First-principles data

Q: What does r2SCAN give for BiNi2Hf2 [Cmmm]?
A: The density is 12.51 g/cm³, the cohesive energy is 5.27 eV/atom and the states at Fermi level is 0.517 per eV per atom.

Q: What does r2SCAN give for Th2SrRaO6 [Pmn2_1]?
A: The density is 8.08 g/cm³, the energy above competing phases is 52 meV/atom and the cohesive energy is 6.80 eV/atom.

Task: estimate the r2SCAN result for Li5BCH2 [P-6m2].
Answer: density 1.10 g/cm³, energy above competing phases 30 meV/atom, cohesive energy 3.26 eV/atom and states at Fermi level 0.12 per eV per atom

Q: What does r²SCAN+rVV10 give for K2SnBr6 [P-31m]?
A: The density is 3.52 g/cm³, the energy above competing phases is 116 meV/atom and the cohesive energy is 2.82 eV/atom.
In the lab, K2SnBr6 (phase not stated) shows a density of 3.783 g/cm³.